Simulation summary

Fm-3m Rh2P(111) on I41md NbP(001) by r²SCAN+rVV10 → shortest nearest-neighbor distance across the interface 2.59 Å
orthorhombic Fe3Al2Si4 (010) on tetragonal CdZnTe2 (112) [zincblende (110)] by r²SCAN+rVV10 → shortest nearest-neighbor distance across the interface 2.37 Å, potential step due to the interface dipole -0.12 eV
bcc Li (100) on rock-salt CdO (100) by r²SCAN+rVV10 → shortest nearest-neighbor distance across the interface 1.81 Å, potential step due to the interface dipole -0.48 eV
tetragonal MnAl (001) on tetragonal InGaAs2 (112) [zincblende (110)] by r²SCAN+rVV10 → shortest nearest-neighbor distance across the interface 2.41 Å, potential step due to the interface dipole -0.59 eV
hexagonal Mg (10-10) on c-BN (110) by r²SCAN+rVV10 → shortest nearest-neighbor distance across the interface 2.11 Å, potential step due to the interface dipole -0.907 eV
tetragonal HfSiS (001) on cubic Cu3VS4 (100) by r²SCAN+rVV10 → shortest nearest-neighbor distance across the interface 2.36 Å
P4/nmm HfSiS(001) on Pa-3 MgTe2(100) by r²SCAN+rVV10 → shortest nearest-neighbor distance across the interface 3.08 Å, potential step due to the interface dipole 0.31 eV
orthorhombic Ir2Si (010) on trigonal SiO2 (10-10) by r²SCAN+rVV10 → shortest nearest-neighbor distance across the interface 1.69 Å
rhombohedral Ni3Se2 (01-12) on monoclinic InTaO4 (110) by r²SCAN+rVV10 → shortest nearest-neighbor distance across the interface 1.88 Å, potential step due to the interface dipole 0.0158 eV
cubic LaNi2 (110) on trigonal GeO2 (10-11) by r²SCAN+rVV10 → shortest nearest-neighbor distance across the interface 2.26 Å, potential step due to the interface dipole -1.41 eV
pyrite-type CuS2 (100) on cubic PbS (100) by r²SCAN+rVV10 → shortest nearest-neighbor distance across the interface 2.97 Å, potential step due to the interface dipole 0.81 eV
F-43m CdS(100) on P-4m2 AlInP2(001) [zincblende (100)], fit 4 by r²SCAN+rVV10 → distance between the closest film and substrate atoms 2.37 Å
fcc Pt (110) on spinel MgSc2S4 (110) by r²SCAN+rVV10 → shortest nearest-neighbor distance across the interface 2.26 Å, potential step due to the interface dipole 0.737 eV
I4/mmm TaNi2(112) on Pnma GeS(100) by r²SCAN+rVV10 → shortest nearest-neighbor distance across the interface 2.16 Å, potential step due to the interface dipole -0.41 eV
cubic Ir (110) on tetragonal SnO2 (100) by r²SCAN+rVV10 → shortest nearest-neighbor distance across the interface 1.95 Å, potential step due to the interface dipole -1.66 eV
bcc Nb (110) on orthorhombic SrZrO3 (001) by r²SCAN+rVV10 → shortest nearest-neighbor distance across the interface 2.09 Å, potential step due to the interface dipole 2.09 eV